First-principles data

Calculations on the Br_Se defect in β-GaSe (P6_3/mmc, No. 194) with r2SCAN+rVV10 with HSE06 band edges yield a zero phonon line (hole capture at charge 0) of 1.24 eV, a relaxation energy (hole capture at charge 0) of 0.69 eV, a mean phonon energy (hole capture at charge 0) of 15 meV, a lower bound on the Huang Rhys factor (hole capture at charge 0) of 45.6, a classical barrier to nonradiative capture (hole capture at charge 0) of 0.11 eV and an emission peak if radiative (hole capture at charge 0) of 0.55 eV.

Calculations on F on Te's site in Sr2TeF2 (I4/mmm) with r2SCAN with HSE06 band edges yield a zero phonon line (hole capture at charge 0) of 2.22 eV, a relaxation energy (hole capture at charge 0) of 0.73 eV, a mean phonon energy (hole capture at charge 0) of 25 meV, a lower bound on the Huang Rhys factor (hole capture at charge 0) of 28.6, a classical barrier to nonradiative capture (hole capture at charge 0) of 0.76 eV and an emission peak if radiative (hole capture at charge 0) of 1.49 eV.

With r2SCAN with HSE06 band edges, we obtain for the N_i defect in ordered In0.25Al0.75N (Cm, No. 8) a zero phonon line (electron capture at charge +1) of 1.78 eV, a relaxation energy (electron capture at charge +1) of 1.02 eV, a mean phonon energy (electron capture at charge +1) of 93 meV, a lower bound on the Huang Rhys factor (electron capture at charge +1) of 11.0, a classical barrier to nonradiative capture (electron capture at charge +1) of 0.14 eV and an emission peak if radiative (electron capture at charge +1) of 0.77 eV.

Calculations on the Li_Sr defect in Sr4RhTaO8 (Cmmm, No. 65) (site 4j at 0 0.15 0.5) with r2SCAN with HSE06 band edges (remark: further charges may be stable) yield a zero phonon line (electron capture at charge 0) of 2.81 eV, a relaxation energy (electron capture at charge 0) of 0.69 eV, a mean phonon energy (electron capture at charge 0) of 72 meV, a lower bound on the Huang Rhys factor (electron capture at charge 0) of 9.5, a classical barrier to nonradiative capture (electron capture at charge 0) of 1.64 eV and an emission peak if radiative (electron capture at charge 0) of 2.12 eV.